Zn2Ag3Mg (Cmmm) | r2SCAN | ratio of absorption cross-section to particle volume for a small sphere suspended in water at wavelengths of 400 to 700 nm 19 μm²/μm³ | ratio of absorption cross-section to particle volume for a small sphere suspended in water at wavelengths of 700 to 1350 nm 1.1 μm²/μm³
In3Pd12Sb (P4/mmm) | r2SCAN | ratio of absorption cross-section to particle volume for a small sphere suspended in water at wavelengths of 400 to 700 nm 15 μm²/μm³ | ratio of absorption cross-section to particle volume for a small sphere suspended in water at wavelengths of 700 to 1350 nm 3.5 μm²/μm³
IrNb2Si2 (P4/mbm) | r2SCAN | ratio of absorption cross-section to particle volume for a small sphere suspended in water at wavelengths of 400 to 700 nm 9.4 μm²/μm³ | ratio of absorption cross-section to particle volume for a small sphere suspended in water at wavelengths of 700 to 1350 nm 5.0 μm²/μm³
Zn2CuPd6 (P42/mnm) | r2SCAN | ratio of absorption cross-section to particle volume for a small sphere suspended in water at wavelengths of 400 to 700 nm 18 μm²/μm³ | ratio of absorption cross-section to particle volume for a small sphere suspended in water at wavelengths of 700 to 1350 nm 4.4 μm²/μm³